At the r²SCAN level, the (101) surface plane of beta-Ag3VO4 shows a γ_surf of 0.45 J/m².
According to r²SCAN, monoclinic Cs2Rb3OsO6 (C2/m) has an electron occupation of the 5p subshell per cesium atom of 5.9, a cesium 5p band centre (filled states only, valence band top at zero) of -9.21 eV, an electron occupation of the 4p subshell per rubidium atom of 5.9, a rubidium 4p band centre (filled states only, valence band top at zero) of -12.10 eV, an electron occupation of the 5d subshell per osmium atom of 4.9 and an osmium 5d band centre (filled states only, valence band top at zero) of -6.06 eV.
According to r2SCAN+rVV10, C2H4N5NaO6 (C2/c) has a hole effective mass at 8° from the c axis of 22 m0 and a mh* perpendicular to that direction of 14 m0.
At the r²SCAN level, amorphous Co71Ta20Zr9 (remark: a learned potential made the glass) shows a dens. of 10.9 g/cm³.
At the SG4 level, monoclinic Sr2InSi (C2) shows a mean atomic volume of 31.1 Å3/atom.
At the r²SCAN level, monoclinic KPO3NH3 (P21/c) (at 300 K) shows a force from third-order IFCs as % of that from second-order IFCs at classical thermal displacements of 16.
According to r2SCAN+rVV10, triclinic C14H16AuS6 (P-1) has an occupied S 3p band center relative to the Fermi level of -4.10 eV.
According to r2SCAN+rVV10, monoclinic SbAsP2 (Cm) has a bulk modulus K of 30 GPa.
At the r²SCAN level, tetragonal YZn2Si2 (I4/mmm) shows a CIE L* of 81, a CIELAB a* (+ red, − green) of 2, a CIE 1976 b* coordinate of 6 and a chroma C* of 6.
According to vdW-DF-cx, a neutral tin interstitial (Sn_i) in monoclinic Ag2CdSnS2Se2 (C2) (32-atom cell, from the pure elements) (remark: doubtful: it includes the strain energy of another functional's geometry) has a formation enthalpy of 0.58 eV.
According to PBEsol+DMFT, Mo2Ga2C (P63/mmc) has a largest screened d-shell local moment in the paramagnetic phase of 0.000 μB, a maximum instantaneous local moment of a d shell of 1.739 μB and a m*/m_band of 1.089.
According to HSE06+BSE, SrTa2O6 (C2/m) has an exciton binding energy (lowest direct state) of 1.064 eV, a spectral position of the lowest-energy bright exciton of 4.900 eV and a refractive index at 589 nm including excitonic effects of 2.015.
At the r2SCAN+rVV10 with HSE06 band edges level, a strontium substitutional on silver (Sr_Ag) in monoclinic AgZnGaTe3 (Cm) shows a transition level ε(+/0) measured from the VBM of 0.96 eV and a transition level ε(+/0) measured down from the CBM of 0.01 eV.
At the r²SCAN level, orthorhombic Sc9Ni5Ge8 (Immm) shows a mass per unit volume of 5.72 g/cm³.
According to GGA-PBEsol, monoclinic Ca2ZnCdP2 (P2/m) (2 + 2 superlattice) has an absorption edge at α = 10 μm⁻¹ of 1.812 eV, a reflectivity at 589 nm of 46.47 %, a real part of the complex refractive index at 589 nm of 4.817, an extinction coefficient κ (λ = 589 nm) of 1.469, a real part of the complex refractive index at 193 nm of 1.132 and an extinction coefficient κ (λ = 193 nm) of 1.731.
According to r²SCAN, tetragonal RuRhAl2 (P4/mmm) has a ratio of absorption cross-section to particle volume for a small sphere suspended in water at wavelengths of 400 to 700 nm of 20 μm²/μm³ and a ratio of absorption cross-section to particle volume for a small sphere suspended in water at wavelengths of 700 to 1350 nm of 9.1 μm²/μm³.
At the r²SCAN level, rhombohedral Ba6RhAgAu2 (R3) shows a partial DOS of Ba 5d states at EF per eV and Ba atom of 0.57, a partial DOS of Rh 4d states at EF per eV and Rh atom of 0.12, a partial DOS of Ag 4d states at EF per eV and Ag atom of 0.013 and a partial DOS of Au 5d states at EF per eV and Au atom of 0.017.
At the r²SCAN level, LiDyW2O8 (P2/c) shows an energy separation between the two highest valence bands of 0.00 eV.
According to r²SCAN, Cs2YbFe(CN)6 (Fm-3m) has an electron occupation of the 5p subshell per cesium atom of 6.0, a cesium 5p band centre (filled states only, valence band top at zero) of -11.24 eV, an electron occupation of the 5d subshell per ytterbium atom of 1.1, an ytterbium 5d band centre (filled states only, valence band top at zero) of -7.49 eV, an electron occupation of the 4f subshell per ytterbium atom of 13.8 and an ytterbium 4f band centre (filled states only, valence band top at zero) of -0.03 eV.
At the r²SCAN level, cubic MnRuRhZn (F-43m) (remark: metallic, and in good metals electrons carry most of the heat) shows a bulk/shear modulus ratio of 2.00, a compressional wave velocity of 5.72 km s⁻¹, a shear-wave speed cs of 3.13 km s⁻¹, an average sound speed v_avg of 3.49 km s⁻¹, a TD of 439 K and a lower limit of lattice thermal conductivity of 1.2 W/(m·K).
At the DFT-LDA level, monoclinic CdHg3Te2Se2 (C2) shows a maximum zone-centre vibrational frequency of the computational cell of 188.6 cm-1.
At the GGA-PBEsol level, InAl4PAs4 (R3m) (+3% biaxial strain in the (0001) plane) shows a mean atomic volume of 24.4 Å3/atom.
According to HSE, a gallium substitutional on germanium (Ga_Ge) (site 1 of 2) in monoclinic Ag4CdGe2S7 (Cc) (1 in 4) (remark: doubtful: it includes the strain energy of another functional's geometry) has an energy of substitution of 0.26 eV.
According to r2SCAN+rVV10, a disordered solid solution of Si(S0.889Se0.111)2 (Ibam) has an average Si–S nearest-neighbor distance of 2.13 angstrom and an average Si–Se nearest-neighbor distance of 2.27 angstrom.
According to HSE06 + SOC, hole carriers in orthorhombic La2SnO5 (Pbam) has a thermopower at 300 K for a doping level of 1e+18 cm⁻³ of 645 μV K⁻¹, a thermopower at 300 K for a doping level of 1e+19 cm⁻³ of 447 μV K⁻¹, a thermopower at 300 K for a doping level of 1e+20 cm⁻³ of 253 μV K⁻¹ and a thermopower at 300 K for a doping level of 1e+21 cm⁻³ of 90 μV K⁻¹.
At the r2SCAN+rVV10 level, monoclinic Rb3Dy2YS6 (C2/m) shows an electron DOS mass mde of 1.3 m0, a Nc at 300 K of 3.9e+19 cm^-3, an energy separation between the two lowest conduction bands of 0.49 eV, an effective hole mass of 0.92 m0, a hole DOS mass mdh of 1.8 m0 and a NV (300 K) of 5.9e+19 cm^-3.
At the r2SCAN+rVV10 with HSE06 band edges level, the orthorhombic Ca2Sn (101)/orthorhombic MgGeN2 (120) interface shows a VBO (Ca2Sn relative to MgGeN2) of 2.24 eV and a CBO (Ca2Sn relative to MgGeN2) of -1.55 eV.
According to HSE, a phosphorus substitutional on hafnium (P_Hf) in Hf–O glass (33.3 at.% Hf and 66.7 at.% O) (mean over sites) (remark: this method missed its lab check; a learned potential made the glass) has an ε_vert(0→+1) − E_VBM of 1.02 eV, an energy separation from the vertical 0 → +1 level up to the conduction band edge of 4.64 eV, an ε_vert(0→-1) − E_VBM of 4.51 eV, an energy separation from the vertical 0 → -1 level up to the conduction band edge of 1.14 eV, an ε_vert(-1→0) − E_VBM of 0.96 eV and an energy separation from the vertical -1 → 0 level up to the conduction band edge of 4.69 eV.
At the r²SCAN level, tetragonal VCuGa2 (P4/mmm) shows a bulk modulus K of 132 GPa.
At the r2SCAN with HSE06 band edges level, a phosphorus substitutional on nitrogen (P_N) in rhombohedral Sc2(CN2)3 (R-3c) (remark: further charges may be stable) shows a transition level ε(4+/2+) measured from the VBM of 0.80 eV, a transition level ε(4+/2+) measured down from the CBM of 3.86 eV, a transition level ε(+/0) measured from the VBM of 1.55 eV and a transition level ε(+/0) measured down from the CBM of 3.11 eV.
At the r2SCAN+rVV10 level, a film of cubic LiCl (100) on cubic NaCl (100) shows a work of interfacial separation of 0.199 J/m², a shortest nearest-neighbour distance across the interface of 2.51 angstrom and a dipole-induced potential shift at the interface of 0.156 eV.
Measurements on WO3 (P21/c) find a bulk modulus of 27 GPa. At the r²SCAN level, WO3 (Im-3) shows a bulk modulus K of 45 GPa.